DFT results

According to DFT-r2SCAN, Cu4Au3Ga (space group Immm) has an energy above the convex hull of 27 meV/atom, an atomization energy per atom of 3.65 eV atom⁻¹, a DOS(E_F) of 0.24 per eV per atom, a band value of the electronic specific heat coefficient of 4.56 mJ/(mol K²), a ρ_calc of 13.31 g/cm3 and a heat of formation with spin-orbit effects included of -0.074 eV atom⁻¹.

According to DFT-r2SCAN, FeRu2Ir9 (space group P4/mmm) has an energy above the convex hull of 1 meV/atom, an atomization energy per atom of 6.85 eV atom⁻¹, a DOS(E_F) of 0.75 per eV per atom, a band value of the electronic specific heat coefficient of 21.1 mJ/(mol K²), a ρ_calc of 19.72 g/cm3 and a heat of formation with spin-orbit effects included of -0.072 eV atom⁻¹.

According to DFT-PBEsol, ordered K0.25Na1.75Se (space group P-43m) has a direction-averaged optical dielectric constant of 3.916, a mean coefficient of linear thermal expansion at T = 300 K of 27.01 ppm/K, an overall Grueneisen parameter (T = 300 K) of 1.334, a Cp (300 K) of 74.46 J/(mol K), a 298.15 K entropy of 115.26 J/(mol K) and a polarization-averaged long-wavelength refractive index of 1.979.

At the r2SCAN+rVV10 level, PdSe2O5 (space group C2/c) shows a heat capacity C_v at 50 K of 31.2 J/(mol K), a heat capacity C_v at 100 K of 68.0 J/(mol K), a heat capacity C_v at 200 K of 120.8 J/(mol K), a heat capacity C_v at 298 K of 150.4 J/(mol K), a heat capacity C_v at 600 K of 183.2 J/(mol K) and a heat capacity C_v at 1000 K of 193.6 J/(mol K).

According to PBEsol+DMFT, RuIn2 (space group P4/mmm) has a γ of 3.453 mJ/(mol K²).

At the DFT-PBEsol level, ScZr3C (space group Pm-3m) shows a softest optical mode frequency at q = 0 (negative if unstable) of 136.8 1/cm, a mean coefficient of linear thermal expansion at T = 300 K of 4.834 ppm/K, an overall Grueneisen parameter (T = 300 K) of 0.914, a Cp (300 K) of 115.45 J/(mol K) and a 298.15 K entropy of 154.45 J/(mol K).

According to r2SCAN+rVV10, Tl2GeS3 (space group P-1) has a heat capacity C_v at 50 K of 70.8 J/(mol K), a heat capacity C_v at 100 K of 102.0 J/(mol K), a heat capacity C_v at 200 K of 129.6 J/(mol K), a heat capacity C_v at 298 K of 139.2 J/(mol K), a heat capacity C_v at 600 K of 147.0 J/(mol K) and a heat capacity C_v at 1000 K of 148.8 J/(mol K).

At the r2SCAN, harmonic, at constant volume level, ordered Mg0.75Zn0.25Se (space group P-43m) shows a harmonic heat capacity C_V at 298 K (r2SCAN) of 46.2 J/(mol K).

According to DFT-r2SCAN, TaRu3 (space group Pm-3m) has an energy above the convex hull of 65 meV/atom, an atomization energy per atom of 6.91 eV atom⁻¹, a DOS(E_F) of 1.02 per eV per atom, a band value of the electronic specific heat coefficient of 9.64 mJ/(mol K²), a ρ_calc of 13.85 g/cm3 and a heat of formation with spin-orbit effects included of -0.205 eV atom⁻¹.

At the DFT-r2SCAN level, FeCo3 (space group Pm-3m) shows an energy above the convex hull of 97 meV/atom, an atomization energy per atom of 4.72 eV atom⁻¹, a DOS(E_F) of 0.54 per eV per atom, a band value of the electronic specific heat coefficient of 5.04 mJ/(mol K²) and a ρ_calc of 8.73 g/cm3.

At the PBEsol+DMFT level, MoPt (space group P4/mmm) shows a γ of 5.186 mJ/(mol K²).

At the DFT-r2SCAN level, Cu2CdGeSe2S2 (space group Fmm2) shows a heat capacity C_v at 50 K of 67.2 J/(mol K), a heat capacity C_v at 100 K of 124.8 J/(mol K), a heat capacity C_v at 200 K of 172.0 J/(mol K), a heat capacity C_v at 298 K of 186.4 J/(mol K), a heat capacity C_v at 600 K of 196.0 J/(mol K) and a heat capacity C_v at 1000 K of 198.4 J/(mol K).

According to DFT-r2SCAN, AgSnO(PO4) (space group C2/c) has a S_vib(50 K) of 18.4 J/(mol K), a S_vib(100 K) of 52.0 J/(mol K), a S_vib(200 K) of 113.6 J/(mol K), a S_vib(298 K) of 164.8 J/(mol K), a S_vib(600 K) of 277.6 J/(mol K) and a S_vib(1000 K) of 372.0 J/(mol K).

At the DFT-r2SCAN level, Y3CuGa2 (space group Pnma) shows an energy above the convex hull of 25 meV/atom, an atomization energy per atom of 4.22 eV atom⁻¹, a DOS(E_F) of 0.67 per eV per atom, a band value of the electronic specific heat coefficient of 9.42 mJ/(mol K²) and a ρ_calc of 5.57 g/cm3.

At the DFT-r2SCAN level, Sr5Pa3O12 (space group P-62m) shows an energy above the convex hull of 0.0 meV/atom, an atomization energy per atom of 6.65 eV atom⁻¹, a DOS(E_F) of 0.33 per eV per atom, a band value of the electronic specific heat coefficient of 15.8 mJ/(mol K²), a ρ_calc of 6.77 g/cm3 and a heat of formation with spin-orbit effects included of -3.559 eV atom⁻¹.

According to PBEsol+DMFT, NbFeIr6 (space group P-6m2) (remark: not the ground state) has a γ of 40.392 mJ/(mol K²).